First-principles data

Au3Sb2 in P-3m1, #164 was studied in r2SCAN, where its 450 nm reflectance equals 76 %, its 550 nm reflectance equals 76 %, its 633 nm reflectance equals 75 % and its 650 nm reflectance equals 75 %.
SnPdGe in F-43m, #216 was studied in r2SCAN, where its 450 nm reflectance equals 60 %, its 550 nm reflectance equals 63 %, its 633 nm reflectance equals 61 % and its 650 nm reflectance equals 61 %.
Ag2Mg3Y in P6_3/mmc, #194 was studied in r2SCAN, where its 450 nm reflectance equals 68 %, its 550 nm reflectance equals 52 %, its 633 nm reflectance equals 66 % and its 650 nm reflectance equals 69 %.
Within r2SCAN, Sn4Zr3Sb2 in C2, #5 is found to have a 450 nm reflectance of 57 %, a 550 nm reflectance of 61 %, a 633 nm reflectance of 59 % and a 650 nm reflectance of 59 %.
Sc2Sn3Bi in I41/amd was studied in r2SCAN, where its 450 nm reflectance equals 57 %, its 550 nm reflectance equals 56 %, its 633 nm reflectance equals 61 % and its 650 nm reflectance equals 61 %.
Within r2SCAN, Ga4Pt6Ca in P-6m2, #187 is found to have a 450 nm reflectance of 54 %, a 550 nm reflectance of 53 %, a 633 nm reflectance of 56 % and a 650 nm reflectance of 57 %.
GaCoRh2 in P4/mmm, #123 was studied in r2SCAN, where its 450 nm reflectance equals 53 %, its 550 nm reflectance equals 53 %, its 633 nm reflectance equals 56 % and its 650 nm reflectance equals 57 %.
Within r2SCAN, Nb4InAlC2 in P-6m2 is found to have a 450 nm reflectance of 48 %, a 550 nm reflectance of 46 %, a 633 nm reflectance of 43 % and a 650 nm reflectance of 44 %.